Computed values

Compound & Space group & Theory & Distance to the convex hull [meV/atom] & Cohesive energy per atom [eV atom⁻¹] & D$_{calc}$ [g/cm3] & Formation energy E$_{f}$ calculated with spin–orbit coupling (SOC) [eV atom⁻¹] \\
\hline
NaTlIn2Br8 & R32 & r2SCAN+rVV10 & 62 & 2.79 & 4.50 & -1.055 \\